{"compound": "MnCo₃Ga₂", "space_group": "#65", "method": "PET-OMat-S (machine-learned potential)", "ΔEf [eV atom⁻¹]": -0.23}
{"compound": "Ca₂C₃", "space_group": "#58", "method": "PBEsol", "ΔEf [eV atom⁻¹]": -0.13}
{"compound": "GeS₄", "space_group": "#4", "method": "r2SCAN+rVV10", "ΔEf [eV atom⁻¹]": -0.23}
{"compound": "Sr₈Sn₇AsO₂₄", "space_group": "#1", "method": "r2SCANh", "ΔEf [eV atom⁻¹]": -2.41}
{"compound": "KMgPO4·H2O", "space_group": "Pmn21", "method": "r²SCAN", "ΔEf [eV atom⁻¹]": -2.23}
{"compound": "MnAgZn₄", "space_group": "#123", "method": "r²SCAN", "ΔEf [eV atom⁻¹]": -0.05}
{"compound": "Cs₃Bi₂Br₉", "space_group": "#164", "method": "r²SCAN", "ΔEf [eV atom⁻¹]": -1.43}
{"compound": "Sr₄Ca₅", "space_group": "#139", "method": "r²SCAN", "ΔEf [eV atom⁻¹]": 0.02}
{"compound": "WMoPt₂", "space_group": "#47", "method": "r²SCAN", "ΔEf [eV atom⁻¹]": -0.22}
{"compound": "Cs₃SbSeS₃", "space_group": "#161", "method": "r2SCAN+rVV10", "ΔEf [eV atom⁻¹]": -1.09}
{"compound": "langasite-type Sr₃Ga₃TaSi₂O₁₄", "method": "PBE", "ΔEf [eV atom⁻¹]": -2.66}
{"compound": "γ-Ge3N4", "space_group": "Fd-3m", "method": "HSEsol", "ΔEf [eV atom⁻¹]": -0.11, "measured": "Ge3N4 (phase not stated): formation enthalpy = -63 kJ/mol"}
{"compound": "SrCu₂", "space_group": "#191", "method": "r²SCAN", "ΔEf [eV atom⁻¹]": -0.03}
{"compound": "BeBPS", "space_group": "#160", "method": "HSE06", "ΔEf [eV atom⁻¹]": -0.68}
{"compound": "Ti₄Al₃Ag", "space_group": "#139", "method": "PBEsol", "ΔEf [eV atom⁻¹]": -0.32}
{"compound": "Ni₃CuO", "space_group": "#221", "method": "r²SCAN", "ΔEf [eV atom⁻¹]": -0.15}